Simulation summary

When CsCl-type YSb in Pm-3m is calculated with r2SCAN+rVV10, the interband part of Im ε(ω) at a photon energy of 0.5 eV is 59, the interband part of Im ε(ω) at a photon energy of 0.75 eV is 32, the interband part of Im ε(ω) at a photon energy of 1 eV is 14, the interband part of Im ε(ω) at a photon energy of 1.25 eV is 7.5, the interband part of Im ε(ω) at a photon energy of 1.5 eV is 5.5 and the interband part of Im ε(ω) at a photon energy of 2 eV is 8.8.
We ran r2SCAN on monoclinic Nb₃Te₂ in P2₁/m, no. 11 and found that its Fermi-level DOS projected onto Nb 4d orbitals (per eV per Nb atom) is 0.75, its Fermi-level DOS projected onto Te 5s orbitals (per eV per Te atom) is 0.008 and its Fermi-level DOS projected onto Te 5p orbitals (per eV per Te atom) is 0.14.
When orthorhombic Li₃GaSiO₅ in Pna2₁, no. 33 is calculated with r2SCAN, the mean atoms-in-molecules (AIM) charge on Li is 0.90 e, the mean atoms-in-molecules (AIM) charge on Ga is 1.93 e, the mean atoms-in-molecules (AIM) charge on Si is 3.30 e and the mean atoms-in-molecules (AIM) charge on O is -1.58 e.
When orthorhombic Na₃OI in Pnma, no. 62 is calculated with r2SCAN, the cell volume per atom is 23.1 Å³/atom.
When tetragonal TiTaCrRh in P4mm, no. 99 is calculated with r2SCAN, the wavelength of the dip in R(λ) is 410 nm and the dip reflectance is 51 %.
We ran r2SCAN on rhombohedral GaRhO₃ in R-3, no. 148 and found that its elastic constant C15 is 44.5 GPa.
We ran r2SCAN on orthorhombic DyNiAl₂ in Cmcm, no. 63 and found that its energy liberated by reaction with solid Al is 0.44 eV per Al atom and its first-stage gravimetric Al uptake capacity is 4.9 %.
We ran HSE06 on triclinic KBiMn₂Cl₈ in P-1, no. 2 and found that its magnitude of the largest Mn magnetic moment within atomic spheres is 4.43 μB.
We ran r2SCAN on orthorhombic NbV₅Mo₆ in Immm, no. 71 and found that its mean atoms-in-molecules (AIM) charge on Nb is 0.48 e, its mean atoms-in-molecules (AIM) charge on V is 0.65 e and its mean atoms-in-molecules (AIM) charge on Mo is -0.62 e.
We ran LDA on hexagonal Ba₃Nd₂F₁₂ in P-6, no. 174 and found that its D_calc is 5.74 g/cc and its energy relative to the most stable decomposition products is 60 meV/atom.
We ran r2SCAN+rVV10 on rhombohedral P₂TeS₆ in R3, no. 146 and found that its electron affinity (EA) of a single layer is 4.51 eV, its layer thickness z_max − z_min from atomic coordinates is 3.36 Å, its layer strain upon isolation from the bulk is 0.2 %, its d_interlayer (bulk) is 6.51 Å and its shortest distance between atoms in adjacent layers is 3.74 Å.
We ran r2SCAN on orthorhombic Mg₃Nb₂O₈ in Cmce, no. 64 and found that its first moment of the normalized magnesium partial phonon density of states is 317 cm-1, its first moment of the normalized niobium partial phonon density of states is 275 cm-1 and its first moment of the normalized oxygen partial phonon density of states is 451 cm-1.
When orthorhombic IrGa₃ in Cmcm, no. 63 is calculated with r2SCAN, the C_abs/V of a small sphere in water (400–700 nm) is 12 μm²/μm³ and the C_abs/V of a small sphere in water (700–1350 nm) is 4.8 μm²/μm³.
When Sr4MgFe2O6S2 in P-4m2 is calculated with r2SCAN, the average atomic basin volume of strontium from Bader analysis is 16.6 Å3, the average atomic basin volume of magnesium from Bader analysis is 6.4 Å3, the average atomic basin volume of iron from Bader analysis is 8.3 Å3, the average atomic basin volume of oxygen from Bader analysis is 13.8 Å3 and the average atomic basin volume of sulfur from Bader analysis is 34.8 Å3.
We ran HSE06 on the point defect Vac_Ti in monoclinic Ti₂RhIrAs₂ in Pm, no. 6 (site 1a at 0 0 0) (remark: further charges may be stable) and found that its (−1/−2) double acceptor level above the valence band is 0.71 eV, its (−1/−2) double acceptor level below the conduction band is 1.02 eV, its (−2/−4) transition level above the valence band is 0.76 eV and its (−2/−4) transition level below the conduction band is 0.96 eV.
When orthorhombic lead uranate in Pbcm, no. 57 (at 300 K) is calculated with r2SCAN, the heat-carrier mean free path (median) is 1.9 nm, the median phonon group velocity (heat-carrying modes) is 1.7 km s⁻¹ and the median phonon scattering time for heat-carrying modes is 1.3 ps.
We ran HSE06 on monoclinic KMg₂PTe in C2/m, no. 12 and found that its computed electronic band gap is 2.80 eV.
When tetragonal Ni₁₄GeAs in P4/mmm, no. 123 is calculated with r2SCAN, the Ni 3d orbital occupancy per atom is 8.8, the normalized first moment of the occupied Ni 3d projected density of states about E_F is -2.26 eV, the Ge 4s orbital occupancy per atom is 1.5, the normalized first moment of the occupied Ge 4s projected density of states about E_F is -10.08 eV, the Ge 4p orbital occupancy per atom is 3.2 and the normalized first moment of the occupied Ge 4p projected density of states about E_F is -5.01 eV.
When AgAlTeSe in I212121 is calculated with r2SCAN and r2SCAN+rVV10 (remark: signs depend on the cell's orientation), the EO coefficient r41 is -2.89 pm/V, the EO coefficient r52 is -2.44 pm/V and the EO coefficient r63 is -2.35 pm/V.
We ran r2SCAN, for one domain at 0 K on rhombohedral Na₄LiAgAl₂F₁₂ in R3, no. 146 and found that its magnitude of the longitudinal piezoelectric coefficient d_33 along c is 25.8 pC/N.
When the point defect Pt_Na in cubic Na₂PtH₆ in Fm-3m, no. 225 is calculated with r2SCAN with HSE06 band edges, the no-phonon line energy for electron trapping by the defect in charge state +1 is 2.30 eV, the lattice relaxation energy for electron capture by the +1 charge state is 1.08 eV, the PL band maximum ħω_max for radiative capture of a CBM electron in charge state +1 is 1.22 eV and the free-to-bound emission linewidth at 300 K (electron capture in charge state +1) is 0.78 eV.
We ran r2SCAN+rVV10 on Fm-3m Au (100) on C2/m CuNbO₃ (111), fit 3 and found that its shortest distance across the interface is 2.23 Å and its interface dipole Δ is -0.277 eV.
We ran LDA on monoclinic VAu₄ in C2/m, no. 12 (+2% biaxial strain in the (100) plane) and found that its computed electronic band gap is 0.00 eV.
When CaGa5 in I4/mmm is calculated with r2SCAN, the d_NN(Ga–Ga) is 2.45 Å and the minimum calcium–gallium bond distance d_min is 3.26 Å.
We ran r2SCAN+rVV10 on amorphous 52In₂O₃-48Ga₂O₃ (mol%) (remark: a learned potential made the glass) and found that its material density is 6.179 g/cc, its Young's modulus is 112.239 GPa, its mean cation coordination number is 5.215, its average bond length is 2.050 Å and its energy of formation from the elements is -1.888 eV per atom.
We ran HSE06 + spin-orbit coupling on mobile holes (h⁺) in triclinic strontium diselenite in P-1, no. 2 (remark: The holes are so heavy that they may hop rather than move in bands, which the calculation assumes) and found that its absolute Seebeck coefficient S(T = 300 K) at doping level N = 1e+18 cm⁻³ is 664 μV K⁻¹, its absolute Seebeck coefficient S(T = 300 K) at doping level N = 1e+19 cm⁻³ is 466 μV K⁻¹, its absolute Seebeck coefficient S(T = 300 K) at doping level N = 1e+20 cm⁻³ is 268 μV K⁻¹ and its absolute Seebeck coefficient S(T = 300 K) at doping level N = 1e+21 cm⁻³ is 82 μV K⁻¹.
When SrMg2S3 in P-3m1 is calculated with r2SCAN, the E_form is -1.86 eV per atom.
We ran r2SCAN+rVV10 on monoclinic Sr₆TeSe₅ in C2/m, no. 12 and found that its average atomic basin volume of strontium from Bader analysis is 19.7 Å3, its average atomic basin volume of tellurium from Bader analysis is 49.3 Å3 and its average atomic basin volume of selenium from Bader analysis is 42.0 Å3.
We ran r2SCAN on tetragonal Mn₂CoRh₉ in P4/mmm, no. 123 and found that its bulk modulus K is 226 GPa.
We ran r2SCAN on tetragonal Ca₂Cu₃GaAl₄ in P-4m2, no. 115 and found that its principal component of the electric field gradient at the calcium site is 1.31 ×10²¹ V/m², its asymmetry parameter of the electric field gradient at Ca is 0.46, its absolute value of the nuclear quadrupole coupling constant of calcium is 1.29 MHz, its frequency of the uppermost Ca NQR line is 0.270 MHz, its principal component of the electric field gradient at the gallium site is -3.67 ×10²¹ V/m² and its asymmetry parameter of the electric field gradient at Ga is 0.00.
We ran r2SCAN on Zn-vacancy-assisted migration of Zn-site Sc in hexagonal zinc(II) oxide in P6₃mc, no. 186 (wurtzite, q=-1) and found that its ΔE_m for migration in the (0 0 1) plane is 1.20 eV, its highest solute-jump saddle-point energy E_sp is 0.72 eV and its upper limit of the migration energy for three-dimensional diffusion is 1.30 eV.
We ran HSE06 on rhombohedral Cu₃Co₃Te₈ in R-3m, no. 166 and found that its computed electronic band gap is 0.00 eV.